Computed values

We ran DFT (r2SCAN) on cubic BaMoO₃ and found that its unit cell volume is 65.87 Å³ and its number of atoms in the cell is 5.
We ran SevenNet-l3i5 (machine-learned potential) on RbKTl₂In₄Te₄ in C2/m, monoclinic and found that its conventional cell volume is 866.6 Å³ and its number of formula units Z is 2.
When CsInBr₃ in Fm3̄m, cubic is calculated with SevenNet-0 (machine-learned potential), the cell volume (40 atoms) is 1598 Å³ and the volume per atom is 39.95 Å³.
When HfNbC₂ in P4/mmm, tetragonal is calculated with DFT-PBE, the conventional cell volume is 47.54 Å³ and the number of formula units Z is 1.